{"compound": "Y4RuSb", "space_group": "C2/c, #15", "method": "r2SCAN meta-GGA", "mean Bader basin volume (Y) [Å³]": 22.1, "mean Bader basin volume (Ru) [Å³]": 33.9, "mean Bader basin volume (Sb) [Å³]": 45.4}
{"compound": "LaMnAl11", "space_group": "C2/m, #12", "method": "r2SCAN meta-GGA", "mean Bader basin volume (La) [Å³]": 22.2, "mean Bader basin volume (Mn) [Å³]": 18.6, "mean Bader basin volume (Al) [Å³]": 16.6}
{"compound": "CuMnRhSe4", "space_group": "Imma, #74", "method": "r2SCAN meta-GGA", "mean Bader basin volume (Cu) [Å³]": 15.2, "mean Bader basin volume (Mn) [Å³]": 10.6, "mean Bader basin volume (Rh) [Å³]": 15.3, "mean Bader basin volume (Se) [Å³]": 24.4}
{"compound": "LiPuHfS4", "space_group": "Imma, #74", "method": "r2SCAN meta-GGA", "mean Bader basin volume (Li) [Å³]": 4.3, "mean Bader basin volume (Pu) [Å³]": 20.3, "mean Bader basin volume (Hf) [Å³]": 12.4, "mean Bader basin volume (S) [Å³]": 32.5}
{"compound": "SnSb11", "space_group": "P3m1, #156", "method": "r²SCAN+rVV10", "mean Bader basin volume (Sn) [Å³]": 27.2, "mean Bader basin volume (Sb) [Å³]": 30.7}
{"compound": "Mn2Ni5Sn", "space_group": "Pbam, #55", "method": "r2SCAN meta-GGA", "mean Bader basin volume (Mn) [Å³]": 10.8, "mean Bader basin volume (Ni) [Å³]": 12.4, "mean Bader basin volume (Sn) [Å³]": 16.2}
{"compound": "CaLaY2Ru", "space_group": "P4/mmm, #123", "method": "r2SCAN meta-GGA", "mean Bader basin volume (Ca) [Å³]": 22.7, "mean Bader basin volume (La) [Å³]": 33.1, "mean Bader basin volume (Y) [Å³]": 33.5, "mean Bader basin volume (Ru) [Å³]": 45.2}
{"compound": "SrAg2MgCl6", "space_group": "R3, #146", "method": "r²SCAN+rVV10", "mean Bader basin volume (Ag) [Å³]": 20.3, "mean Bader basin volume (Sr) [Å³]": 18.5, "mean Bader basin volume (Mg) [Å³]": 5.6, "mean Bader basin volume (Cl) [Å³]": 30.0}
{"compound": "Sc2Nb3Ge4", "space_group": "Pnma, #62", "method": "r2SCAN meta-GGA", "mean Bader basin volume (Sc) [Å³]": 11.5, "mean Bader basin volume (Nb) [Å³]": 16.1, "mean Bader basin volume (Ge) [Å³]": 21.9}
{"compound": "Cu3Cr4Ti2Se12", "space_group": "C2/c", "method": "r2SCAN meta-GGA", "mean Bader basin volume (Cu) [Å³]": 14.8, "mean Bader basin volume (Cr) [Å³]": 10.7, "mean Bader basin volume (Ti) [Å³]": 9.7, "mean Bader basin volume (Se) [Å³]": 26.7}
{"compound": "La2ScPt3Si4", "space_group": "P-4m2, #115", "method": "r2SCAN meta-GGA", "mean Bader basin volume (La) [Å³]": 20.9, "mean Bader basin volume (Sc) [Å³]": 11.1, "mean Bader basin volume (Pt) [Å³]": 25.2, "mean Bader basin volume (Si) [Å³]": 16.0}
{"compound": "TiTaCAs", "space_group": "P63mc", "method": "r2SCAN meta-GGA", "mean Bader basin volume (Ti) [Å³]": 9.0, "mean Bader basin volume (Ta) [Å³]": 12.4, "mean Bader basin volume (C) [Å³]": 12.8, "mean Bader basin volume (As) [Å³]": 20.5}
{"compound": "AgSe2Cl", "space_group": "P21/c", "method": "r²SCAN+rVV10", "mean Bader basin volume (Ag) [Å³]": 20.6, "mean Bader basin volume (Se) [Å³]": 25.1, "mean Bader basin volume (Cl) [Å³]": 28.6}
{"compound": "Rb4Au2AsP", "space_group": "Amm2", "method": "r²SCAN+rVV10", "mean Bader basin volume (Rb) [Å³]": 28.5, "mean Bader basin volume (Au) [Å³]": 32.0, "mean Bader basin volume (As) [Å³]": 36.4, "mean Bader basin volume (P) [Å³]": 34.0}
{"compound": "Pd2AgAu", "space_group": "P4/mmm, #123", "method": "r2SCAN meta-GGA", "mean Bader basin volume (Pd) [Å³]": 15.7, "mean Bader basin volume (Ag) [Å³]": 14.9, "mean Bader basin volume (Au) [Å³]": 17.9}
{"compound": "Rb2UI2Br4", "space_group": "C2/m, #12", "method": "r²SCAN+U", "mean Bader basin volume (Rb) [Å³]": 31.8, "mean Bader basin volume (U) [Å³]": 20.6, "mean Bader basin volume (I) [Å³]": 54.9, "mean Bader basin volume (Br) [Å³]": 43.3}
{"compound": "NaLi2AlH6", "space_group": "R3, #146", "method": "r2SCAN meta-GGA", "mean Bader basin volume (Na) [Å³]": 9.1, "mean Bader basin volume (Li) [Å³]": 3.6, "mean Bader basin volume (Al) [Å³]": 4.6, "mean Bader basin volume (H) [Å³]": 12.3}
{"compound": "Ag2Hg2US6", "space_group": "C2/m", "method": "r²SCAN+rVV10", "mean Bader basin volume (Ag) [Å³]": 18.5, "mean Bader basin volume (Hg) [Å³]": 22.6, "mean Bader basin volume (U) [Å³]": 17.5, "mean Bader basin volume (S) [Å³]": 25.4}
{"compound": "Sr2Ru3O10", "space_group": "P-1, #2", "method": "r2SCAN meta-GGA", "mean Bader basin volume (Sr) [Å³]": 17.6, "mean Bader basin volume (Ru) [Å³]": 9.8, "mean Bader basin volume (O) [Å³]": 13.5}
{"compound": "Sc3Au4Ga2", "space_group": "C2/m, #12", "method": "r2SCAN meta-GGA", "mean Bader basin volume (Sc) [Å³]": 11.2, "mean Bader basin volume (Au) [Å³]": 24.9, "mean Bader basin volume (Ga) [Å³]": 16.1}
{"compound": "Rb3NpO4(OH)2·3H2O", "space_group": "C2/c, #15", "method": "r2SCAN meta-GGA", "mean Bader basin volume (Rb) [Å³]": 25.8, "mean Bader basin volume (Np) [Å³]": 13.8, "mean Bader basin volume (O) [Å³]": 17.3, "mean Bader basin volume (H) [Å³]": 1.8}
{"compound": "Mg14HfZn", "space_group": "Amm2, #38", "method": "r2SCAN meta-GGA", "mean Bader basin volume (Mg) [Å³]": 16.5, "mean Bader basin volume (Hf) [Å³]": 71.0, "mean Bader basin volume (Zn) [Å³]": 36.0}
{"compound": "Mg2SnGeP4", "space_group": "I-4, #82", "method": "r2SCAN meta-GGA", "mean Bader basin volume (Mg) [Å³]": 6.9, "mean Bader basin volume (Sn) [Å³]": 22.3, "mean Bader basin volume (Ge) [Å³]": 16.8, "mean Bader basin volume (P) [Å³]": 33.8}
{"compound": "Cs2PbTeSe", "space_group": "P21/m, #11", "method": "r²SCAN+rVV10", "mean Bader basin volume (Cs) [Å³]": 41.0, "mean Bader basin volume (Pb) [Å³]": 31.6, "mean Bader basin volume (Te) [Å³]": 55.4, "mean Bader basin volume (Se) [Å³]": 45.1}